Compound; Symmetry; Theory; Remark; Result
Ni3TeO8; P2; DFT-HSE06; -; "size of the largest magnetic moment inside any nickel atomic sphere 1.38 Bohr magnetons; size of the largest magnetic moment inside any oxygen atomic sphere 0.78 Bohr magnetons"
Cr3NiN; P21/m; DFT-r2SCAN; -; formation energy from the elements -0.19 eV per atom
Ni3Sc; No. 221; DFT-r2SCAN; -; "R(450 nm) 58 %; R(550 nm) 61 %; R(633 nm) 63 %; R(650 nm) 63 %"
zinc-blende BeTe (100) on a tetragonal InGaAs2 (001) [zincblende (100)] substrate, fit 4; -; DFT-HSE06; not checked against measurements; "valence band offset ΔEv (positive if lower in the substrate) -0.05 eV; conduction band offset ΔEc (positive if lower in the substrate) 1.74 eV"